DFT results

MgCs2H4 (I4/mmm, #139)
functional: r2SCAN+rVV10
maximum n⁷p²/(ρv) for Brillouin scattering: 224.9 10⁻⁹ m² s/kg
pressure derivative of the average refractive index (dn/dP): 27.52 10⁻³ per GPa
maximum stress-optic coefficient: 8.1 per TPa
max. AOFM for longitudinal acoustic waves: 19.23 10⁻¹⁵ s³/kg

BeSe2C2N2 (Fdd2, #43)
functional: r2SCAN+rVV10
static εr: 3.8

Zn2SrSb2 (P-3m1, #164)
functional: WC
remark: doubtful
electronic density of states near the Fermi level (within about 0.2 eV): 0.040 states/eV per atom

VMnCl5 (C2/m, #12), double counting: following, kelvin: 600
functional: PBEsol+DMFT at 600 K
share of the density of states projected onto magnetic ions at the poorer gap edge in dynamical mean-field theory (0 if there is no gap or a wide band sets it): 80 %

SnHfS4(110) surface (Imma, #74), 5.1 Å film
functional: vdW-DF
remark: doubtful: it includes the strain energy of another functional's geometry
specific surface energy: 0.45 J/m^2

Na4HgTl (Fmmm)
functional: r²SCAN
ρ: 4.80 g/cc
energy above the lowest-energy combination of other phases: 30 meV per atom
cohesive energy Ec: 1.28 eV/atom
total DOS at the Fermi energy: 0.43 per eV per atom

Cu-exchanged Ga-FER zeolite with 0 Ge
functional: PBE-D4
host–guest binding energy for N2: 91.7 kJ mol⁻¹
host–guest binding energy for CO2: 46.5 kJ mol⁻¹
ρ: 1.95 g/cc
maximum diameter of a sphere that can diffuse through: 3.8 Å

In2Nb3Hf2Lu (P4/mmm, #123)
functional: r2SCAN+rVV10
net magnetic moment μ: 0.02 μ_B/atom